DFT results

According to r2SCAN+rVV10, zinc blende scandium phosphide has a unit cell volume of 205.8 Å³ and a number of formula units Z of 4.
At the vdW-DF2 level, In2O3 (Pnma) shows a unit cell volume of 276.1 Å³, a number of formula units Z of 4 and a volume per atom of 13.80 Å³.
At the PBEsol level, rock salt tin selenide shows a unit cell volume (Z = 4) of 210.2 Å³.
According to r2SCAN, ScPtAs (F-43m, No. 216) has a unit cell volume of 231.2 Å³, a number of atoms in the cell of 12 and a volume per atom of 19.27 Å³.
According to PBE, Pd9As (C2/m, No. 12) has a unit cell volume (40 atoms) of 616.8 Å³ and a volume per atom of 15.42 Å³.
According to r2SCAN, LaInGe2 (P-3m1) has a unit cell volume (Z = 2) of 201.5 Å³.
According to PBEsol, NaLiNb2O6 (R3) has a unit cell volume (hexagonal axes, 30 atoms) of 356.9 Å³.
According to rev-vdW-DF2, moncheite (platinum ditelluride) has a unit cell volume (Z = 1) of 75.33 Å³.
According to r2SCAN+rVV10, Cs2Cd3Te4 (P4_2/nnm, No. 134) has a unit cell volume of 673.2 Å³, a number of atoms in the cell of 18 and a volume per atom of 37.40 Å³.
According to PBE, SrAl2ZrO6 (Imm2, No. 44) has a unit cell volume of 213.3 Å³ and a number of atoms in the cell of 20.
At the PBE0 level, Ba2V4Te3O18 (C2/c, No. 15) shows a unit cell volume of 1691 Å³ and a number of formula units Z of 4.
At the MACE-MPA-0 (machine-learned potential) level, CsKCdO2 (C2/m) shows a unit cell volume of 460.5 Å³ and a number of atoms in the cell of 20.
According to PBE, In4PN3 (P-43m, No. 215) has a unit cell volume of 147.1 Å³ and a number of formula units Z of 1.
According to SevenNet-l3i5 (machine-learned potential), In3Ga2As5 (R3m, No. 160) has a unit cell volume (hexagonal axes) of 819.8 Å³ and a number of formula units Z of 3.
According to r2SCAN+U, MgNiMnF6 (P-31c, No. 163) has a unit cell volume (18 atoms) of 208.8 Å³ and a volume per atom of 11.60 Å³.
According to r2SCAN+U+rVV10, Rb3Na3MnBr8 (R-3m) has a unit cell volume (hexagonal axes) of 1485 Å³ and a number of atoms in the cell of 45.